First-principles data

- Ag₃YTe₃ (No. 148): r2SCAN+rVV10 maximum phonon frequency 175 cm^-1, maximum longitudinal phonon frequency at the Gamma point 173 cm^-1, average phonon frequency ⟨ω⟩ 93 cm^-1, TD derived from the average phonon frequency 178 K, largest frequency gap in the phonon band structure 0 cm^-1, vibrational zero-point energy 17.2 meV per atom
- Fe₂Ta₂Y (No. 139): r²SCAN DOS at the Fermi level 0.46 per eV per atom
- Ge(OH)Cl (C2/m): r2SCAN+rVV10 magnetization M 0.00 μ_B/atom
- Ta₄Ti₃Ba₂O₁₈ (No. 14): HSE06 theoretical smallest valence-to-conduction band separation at the same k-point 4.63 eV, theoretical band-gap energy (incl. SOC) 4.55 eV, theoretical lowest direct energy gap with spin–orbit effects 4.62 eV
- Sn3Ge12Si (R3m): r²SCAN cell parameter a 4.135 Å, lattice constant c 80.77 Å, D_calc 5.230 g/cm3, average nearest-neighbor distance ⟨dNN⟩ 2.489 Å, minimum first-shell coordination distance d_min of Si 2.399 Å, maximum first-shell Si–neighbour separation r_max 2.559 Å
- NbNi4 (I4/m): rev-vdW-DF2 electronic density of states near the Fermi level (within about 0.2 eV) 1.169 states/eV per atom
- OsI₂Cl₈ (No. 12): r2SCAN+rVV10 N(EF) with SOC 0.06 per eV per atom
- GaZnRuMn (No. 216), magnetic configuration: parallel: LDA electronic density of states near the Fermi level (within about 0.4 eV) 0.554 states/eV per atom, spin polarization P close to the Fermi level -32.61 %, maximum local spin moment 2.871 μB
- Mo₃Co (No. 71), uniaxial [001] strain of +1%, laterally clamped: LDA electronic density of states near the Fermi level (within about 0.2 eV) 1.250 states/eV per atom, ⟨vF⟩ 2.971 10⁵ m/s, spin polarization P close to the Fermi level -19.71 %, maximum local spin moment 0.967 μB
- Ta2FeZn (P4/mmm): PBEsol compression modulus 200 GPa
- Zr2Ni2GaBi (I-42d): HSE06 + SOC 300 K thermoelectric power (TEP) without doping -410 uV/K, 600 K thermoelectric power (TEP) without doping -217 uV/K, 900 K thermoelectric power (TEP) without doping -177 uV/K
- Ga₂CoTi₆ (No. 189): r²SCAN magnetization M 0.00 μ_B/atom
- RbGeSbI₆ (No. 149): SevenNet-0 (machine-learned potential) Hill-averaged shear modulus GH 2.85 GPa, modulus of elasticity (Hill average) 7.52 GPa, elastic modulus C11 13.28 GPa, elastic modulus C12 5.35 GPa, elastic modulus C13 5.70 GPa, elastic modulus C33 6.68 GPa
- Ge(111) covered by MgI₂(0001): r2SCAN+rVV10 interfacial work of separation 0.404 J/m², closest atomic contact across the interface 3.78 Å, interface dipole -0.437 eV
- RbYSe₂O₆ (No. 62), for T = 300 K: r²SCAN cubic-to-harmonic force ratio in percent at classical thermal displacements 17, 4ph percentage of the scattering rate of heat-carrying modes 28, percentage contribution of tunneling to thermal conductivity 30
- Cd(0001) on CaMoO4(001) (scheelite structure): r2SCAN+rVV10 equilibrium interfacial distance d0 2.67 Å